First-principles data

Ba1 Cu1 In1 Se3 in Cmcm, no. 63 was studied in r2SCAN+rVV10, where its mean Bader basin volume (Ba) equals 26.3 Å³, its mean Bader basin volume (Cu) equals 14.1 Å³, its mean Bader basin volume (In) equals 16.6 Å³ and its mean Bader basin volume (Se) equals 30.1 Å³.
C2 F2 O5 in P4_12_12, no. 92 was studied in r2SCAN+rVV10, where its mean Bader basin volume (C) equals 3.0 Å³, its mean Bader basin volume (O) equals 14.2 Å³ and its mean Bader basin volume (F) equals 14.4 Å³.
Within r2SCAN+rVV10, Bi2 Sr1 Zn1 in Pnma, no. 62 is found to have a mean Bader basin volume (Sr) of 20.6 Å³, a mean Bader basin volume (Zn) of 18.6 Å³ and a mean Bader basin volume (Bi) of 39.1 Å³.
Within DFT-r2SCAN, Ir2 Ta1 Ti3 in P4/mmm, no. 123 is found to have a mean Bader basin volume (Ti) of 9.7 Å³, a mean Bader basin volume (Ta) of 21.1 Å³ and a mean Bader basin volume (Ir) of 21.8 Å³.
Ge1 Rh8 Sb2 in Immm, no. 71 was studied in DFT-r2SCAN, where its mean Bader basin volume (Rh) equals 15.4 Å³, its mean Bader basin volume (Ge) equals 12.0 Å³ and its mean Bader basin volume (Sb) equals 18.1 Å³.
Within DFT-r2SCAN, Ir5 La1 Si2 in Immm, no. 71 is found to have a mean Bader basin volume (La) of 18.9 Å³, a mean Bader basin volume (Ir) of 19.0 Å³ and a mean Bader basin volume (Si) of 8.1 Å³.
(NH4)2ReBr6 in Fm-3m was studied in r2SCAN+rVV10, where its mean Bader basin volume (N) equals 15.4 Å³, its mean Bader basin volume (H) equals 3.1 Å³, its mean Bader basin volume (Re) equals 14.8 Å³ and its mean Bader basin volume (Br) equals 34.2 Å³.
La1 Pt2 Sr1 in P4/mmm, no. 123 was studied in DFT-r2SCAN, where its mean Bader basin volume (Sr) equals 18.7 Å³, its mean Bader basin volume (La) equals 19.9 Å³ and its mean Bader basin volume (Pt) equals 30.1 Å³.
elpasolite K2NaScF6 in Fm-3m was studied in DFT-r2SCAN, where its mean Bader basin volume (K) equals 19.7 Å³, its mean Bader basin volume (Na) equals 7.3 Å³, its mean Bader basin volume (Sc) equals 7.9 Å³ and its mean Bader basin volume (F) equals 15.9 Å³.
cesium perbromate (CsBrO4) in I4_1/amd, no. 141 was studied in DFT-r2SCAN, where its mean Bader basin volume (Cs) equals 35.8 Å³, its mean Bader basin volume (Br) equals 9.9 Å³ and its mean Bader basin volume (O) equals 18.6 Å³.
In1 Mg2 O6 V1 in R3, no. 146 was studied in DFT-r2SCAN, where its mean Bader basin volume (Mg) equals 4.6 Å³, its mean Bader basin volume (In) equals 11.9 Å³, its mean Bader basin volume (V) equals 6.4 Å³ and its mean Bader basin volume (O) equals 13.1 Å³.
Au6 Ba2 La1 in P6/mmm, no. 191 was studied in DFT-r2SCAN, where its mean Bader basin volume (Ba) equals 25.0 Å³, its mean Bader basin volume (La) equals 23.2 Å³ and its mean Bader basin volume (Au) equals 27.8 Å³.
MgZn2-type TmTc2 was studied in DFT-r2SCAN, where its mean Bader basin volume (Tm) equals 14.6 Å³ and its mean Bader basin volume (Tc) equals 19.4 Å³.
Within r2SCAN+rVV10, C10H8Cl2N2O2 in Cc, no. 9 is found to have a mean Bader basin volume (C) of 8.2 Å³, a mean Bader basin volume (H) of 5.2 Å³, a mean Bader basin volume (O) of 17.4 Å³, a mean Bader basin volume (N) of 13.4 Å³ and a mean Bader basin volume (Cl) of 30.4 Å³.
Within DFT-r2SCAN, I6 O18 Pa1 Rb2 in R-3, no. 148 is found to have a mean Bader basin volume (Rb) of 26.1 Å³, a mean Bader basin volume (Pa) of 17.8 Å³, a mean Bader basin volume (I) of 17.9 Å³ and a mean Bader basin volume (O) of 16.6 Å³.
Hf2 Ni9 Ti1 in P4/mmm, no. 123 was studied in DFT-r2SCAN, where its mean Bader basin volume (Hf) equals 11.8 Å³, its mean Bader basin volume (Ti) equals 8.9 Å³ and its mean Bader basin volume (Ni) equals 12.6 Å³.
Nb7 Se12 in C2/m, no. 12 was studied in r2SCAN+rVV10, where its mean Bader basin volume (Nb) equals 14.3 Å³ and its mean Bader basin volume (Se) equals 25.6 Å³.
CaCoTe2O8 in Cmmm was studied in r2SCAN+U, where its mean Bader basin volume (Ca) equals 10.7 Å³, its mean Bader basin volume (Co) equals 9.5 Å³, its mean Bader basin volume (Te) equals 9.2 Å³ and its mean Bader basin volume (O) equals 13.6 Å³.
Ag1 Ge1 Tm1 in P-62m, no. 189 was studied in DFT-r2SCAN, where its mean Bader basin volume (Tm) equals 16.0 Å³, its mean Bader basin volume (Ag) equals 20.5 Å³ and its mean Bader basin volume (Ge) equals 23.1 Å³.
Within r2SCAN+rVV10, (PCl6)(P5N4Cl12) in P21/m is found to have a mean Bader basin volume (P) of 5.3 Å³, a mean Bader basin volume (N) of 18.6 Å³ and a mean Bader basin volume (Cl) of 30.7 Å³.
Within r2SCAN+rVV10, At1 Br1 N2 Sr4 in R-3m, no. 166 is found to have a mean Bader basin volume (Sr) of 19.4 Å³, a mean Bader basin volume (N) of 23.6 Å³, a mean Bader basin volume (At) of 45.6 Å³ and a mean Bader basin volume (Br) of 36.6 Å³.
Within r2SCAN+rVV10, Bi5 Hf1 Y3 in P6_3/mcm, no. 193 is found to have a mean Bader basin volume (Y) of 17.5 Å³, a mean Bader basin volume (Hf) of 17.1 Å³ and a mean Bader basin volume (Bi) of 35.8 Å³.
Ca6 Ga3 Zn1 in P2_1/m, no. 11 was studied in DFT-r2SCAN, where its mean Bader basin volume (Ca) equals 16.8 Å³, its mean Bader basin volume (Zn) equals 43.2 Å³ and its mean Bader basin volume (Ga) equals 41.2 Å³.
Within DFT-r2SCAN, Ge1 K2 O4 Zn1 in Pca2_1, no. 29 is found to have a mean Bader basin volume (K) of 18.6 Å³, a mean Bader basin volume (Zn) of 11.0 Å³, a mean Bader basin volume (Ge) of 8.0 Å³ and a mean Bader basin volume (O) of 16.3 Å³.